* ordered Cd0.25Zn0.75Se [Amm2], In_Cd defect: HSE06 (+/0) level relative to the valence band maximum 2.01 eV, (+/0) level's depth below the conduction band minimum 0.02 eV
* Ba4Zr3O10 [I4/mmm], Dy on Ba's site, site 4e at 0 0 0.3: HSE06 (remark: further charges may be stable; 4f levels left out) (+/0) level relative to the valence band maximum 4.69 eV, (+/0) level's depth below the conduction band minimum 0.00 eV